Compound & Space group & Case & Functional & Remark & Result \\
\hline
rhombohedral BeZn3S4 & R3m & conduction-band electrons & r2SCAN+SOC & - & max. power factor/τ (Seebeck magnitude ≥ 100 μV/K, T = 300 K) 1.9 ×10¹⁰ W/(m K² s); max. power factor/τ (Seebeck magnitude ≥ 100 μV/K, T = 600 K) 22 ×10¹⁰ W/(m K² s) \\
tungsten aluminium boride MAB phase & - & conduction-band electrons & r2SCAN+SOC & The undoped crystal's own electrons and holes change the coefficient by 10 μV/K or more up to 10²¹ per cm³ at 300 K, up to 10²¹ at 600 K and up to 10²¹ at 900 K, and the second set's often at heavier doping and lower temperature too. Those values hang on the overlap, and on giving electrons and holes the same relaxation time. r2SCAN can close a real gap. HSE06 gives these bands no gap & highest power factor normalised by the relaxation time at 300 K 6.2 ×10¹⁰ W/(m K² s); highest power factor normalised by the relaxation time at 600 K 14 ×10¹⁰ W/(m K² s); highest power factor normalised by the relaxation time at 900 K 16 ×10¹⁰ W/(m K² s) \\
orthorhombic BeGeN2 & Pna21 & conduction-band electrons & r2SCAN+SOC & - & max. power factor/τ (Seebeck magnitude ≥ 100 μV/K, T = 900 K) 12 ×10¹⁰ W/(m K² s) \\
wurtzite boron monoarsenide & P63mc & conduction-band electrons & r2SCAN+SOC & - & max. power factor/τ (Seebeck magnitude ≥ 100 μV/K, T = 300 K) 20 ×10¹⁰ W/(m K² s) \\
monoclinic TaAlCa2O6 & P21/c & p-type conduction & HSE06+SOC & - & highest power factor normalised by the relaxation time at 300 K 26 ×10¹⁰ W/(m K² s); highest power factor normalised by the relaxation time at 600 K 40 ×10¹⁰ W/(m K² s); highest power factor normalised by the relaxation time at 900 K 44 ×10¹⁰ W/(m K² s) \\
hexagonal calcium zinc oxysulfide & P63mc & p-type conduction & r2SCAN+SOC & - & highest power factor normalised by the relaxation time at 300 K 9.3 ×10¹⁰ W/(m K² s); highest power factor normalised by the relaxation time at 600 K 26 ×10¹⁰ W/(m K² s); highest power factor normalised by the relaxation time at 900 K 45 ×10¹⁰ W/(m K² s) \\
tetragonal Bi2CaO6 & P42/mnm & conduction-band electrons & r2SCAN+SOC & The undoped crystal's own electrons and holes change the coefficient by 10 μV/K or more up to 10¹⁸ per cm³ at 300 K, up to 10¹⁹ at 600 K and up to 10¹⁹ at 900 K, and the second set's often at heavier doping and lower temperature too. Those values hang on the gap, and on giving electrons and holes the same relaxation time. r2SCAN usually makes a gap too narrow. HSE06 gives these bands a gap of 0.99 eV & max. power factor/τ (Seebeck magnitude ≥ 100 μV/K, T = 900 K) 9.5 ×10¹⁰ W/(m K² s) \\
orthorhombic elemental selenium & C2221 & p-type conduction & HSE06+SOC & - & max. power factor/τ (Seebeck magnitude ≥ 100 μV/K, T = 300 K) 22 ×10¹⁰ W/(m K² s) \\
tetragonal Al2SiSe & I-42d & p-type conduction & HSE06+SOC & - & highest power factor normalised by the relaxation time at 300 K 29 ×10¹⁰ W/(m K² s); highest power factor normalised by the relaxation time at 600 K 65 ×10¹⁰ W/(m K² s); highest power factor normalised by the relaxation time at 900 K 89 ×10¹⁰ W/(m K² s) \\
tetragonal Cd4OF6 & P42/nmc & conduction-band electrons & r2SCAN+SOC & - & highest power factor normalised by the relaxation time at 300 K 2.5 ×10¹⁰ W/(m K² s); highest power factor normalised by the relaxation time at 600 K 7.0 ×10¹⁰ W/(m K² s); highest power factor normalised by the relaxation time at 900 K 13 ×10¹⁰ W/(m K² s) \\
tetragonal ZnCa4O5 & I4 & conduction-band electrons & HSE06+SOC & - & highest power factor normalised by the relaxation time at 300 K 2.6 ×10¹⁰ W/(m K² s); highest power factor normalised by the relaxation time at 600 K 7.3 ×10¹⁰ W/(m K² s); highest power factor normalised by the relaxation time at 900 K 13 ×10¹⁰ W/(m K² s) \\
CsSH & I4/m & holes & HSE06+SOC & - & highest power factor normalised by the relaxation time at 300 K 15 ×10¹⁰ W/(m K² s); highest power factor normalised by the relaxation time at 600 K 36 ×10¹⁰ W/(m K² s); highest power factor normalised by the relaxation time at 900 K 44 ×10¹⁰ W/(m K² s) \\
tetragonal lanthanum hydride oxide & P4/nmm & conduction-band electrons & r2SCAN+SOC & - & max. power factor/τ (Seebeck magnitude ≥ 100 μV/K, T = 300 K) 3.4 ×10¹⁰ W/(m K² s) \\
tetragonal SnMgAg2Se4 & I-42m & p-type conduction & r2SCAN+SOC & The undoped crystal's own electrons and holes change the coefficient by 10 μV/K or more up to 10¹⁸ per cm³ at 600 K and up to 10¹⁹ at 900 K, and the second set's often at heavier doping and lower temperature too. Those values, of which some even have their sign reversed, hang on the gap, and on giving electrons and holes the same relaxation time. r2SCAN usually makes a gap too narrow. HSE06 gives these bands a gap of 0.97 eV & highest power factor normalised by the relaxation time at 300 K 13 ×10¹⁰ W/(m K² s); highest power factor normalised by the relaxation time at 600 K 42 ×10¹⁰ W/(m K² s); highest power factor normalised by the relaxation time at 900 K 63 ×10¹⁰ W/(m K² s) \\
Sc(H2PO4)3 & R3c & holes & r2SCAN+SOC & The holes are so heavy that they may hop rather than move in bands, which the calculation assumes & highest power factor normalised by the relaxation time at 300 K 4.5 ×10¹⁰ W/(m K² s); highest power factor normalised by the relaxation time at 600 K 4.7 ×10¹⁰ W/(m K² s); highest power factor normalised by the relaxation time at 900 K 4.6 ×10¹⁰ W/(m K² s) \\
monoclinic Pd2Ni2TiHf2As4 & Pm & p-type conduction & HSE06+SOC & - & highest power factor normalised by the relaxation time at 300 K 3.3 ×10¹⁰ W/(m K² s); highest power factor normalised by the relaxation time at 600 K 5.8 ×10¹⁰ W/(m K² s); highest power factor normalised by the relaxation time at 900 K 5.6 ×10¹⁰ W/(m K² s) \\
rhombohedral PrCsS2 & R-3m & conduction-band electrons & HSE06 & - & highest power factor normalised by the relaxation time at 300 K 11 ×10¹⁰ W/(m K² s); highest power factor normalised by the relaxation time at 600 K 31 ×10¹⁰ W/(m K² s); highest power factor normalised by the relaxation time at 900 K 54 ×10¹⁰ W/(m K² s) \\
monoclinic ordered YAgTe1.5Se0.5 & Cm & conduction-band electrons & HSE06+SOC & - & max. power factor/τ (Seebeck magnitude ≥ 100 μV/K, T = 600 K) 17 ×10¹⁰ W/(m K² s) \\
tetragonal Ba3BN3 & P4/mmm & p-type conduction & r2SCAN+SOC & The undoped crystal's own electrons and holes change the coefficient by 10 μV/K or more up to 10¹⁸ per cm³ at 600 K and up to 10¹⁹ at 900 K, and the second set's often at heavier doping and lower temperature too. Those values hang on the gap, and on giving electrons and holes the same relaxation time. r2SCAN usually makes a gap too narrow. HSE06 gives these bands a gap of 1.31 eV & max. power factor/τ (Seebeck magnitude ≥ 100 μV/K, T = 300 K) 16 ×10¹⁰ W/(m K² s) \\
tetragonal ZrP2S6 & P42/m & p-type conduction & r2SCAN+SOC & - & highest power factor normalised by the relaxation time at 300 K 16 ×10¹⁰ W/(m K² s); highest power factor normalised by the relaxation time at 600 K 27 ×10¹⁰ W/(m K² s) \\
CaSO4 & P6422 & holes & HSE06+SOC & - & highest power factor normalised by the relaxation time at 300 K 6.5 ×10¹⁰ W/(m K² s); highest power factor normalised by the relaxation time at 600 K 9.7 ×10¹⁰ W/(m K² s); highest power factor normalised by the relaxation time at 900 K 11 ×10¹⁰ W/(m K² s) \\
triclinic NbSbF10 & P-1 & conduction-band electrons & r2SCAN+SOC & The electrons are so heavy that they may hop rather than move in bands, which the calculation assumes & highest power factor normalised by the relaxation time at 300 K 2.2 ×10¹⁰ W/(m K² s); highest power factor normalised by the relaxation time at 600 K 1.3 ×10¹⁰ W/(m K² s); highest power factor normalised by the relaxation time at 900 K 0.93 ×10¹⁰ W/(m K² s) \\
Li2C6H4O8S2·2H2O & P-1 & electrons & HSE06+SOC & The electrons are so heavy that they may hop rather than move in bands, which the calculation assumes & highest power factor normalised by the relaxation time at 300 K 5.5 ×10¹⁰ W/(m K² s); highest power factor normalised by the relaxation time at 600 K 6.3 ×10¹⁰ W/(m K² s); highest power factor normalised by the relaxation time at 900 K 5.6 ×10¹⁰ W/(m K² s) \\
hexagonal Ba3AsN & P63/mmc & p-type conduction & r2SCAN+SOC & The undoped crystal's own electrons and holes change the coefficient by 10 μV/K or more up to 10¹⁸ per cm³ at 900 K, and the second set's often at heavier doping and lower temperature too. Those values hang on the gap, and on giving electrons and holes the same relaxation time. r2SCAN usually makes a gap too narrow. HSE06 gives these bands a gap of 1.40 eV & highest power factor normalised by the relaxation time at 300 K 6.9 ×10¹⁰ W/(m K² s); highest power factor normalised by the relaxation time at 600 K 21 ×10¹⁰ W/(m K² s); highest power factor normalised by the relaxation time at 900 K 34 ×10¹⁰ W/(m K² s) \\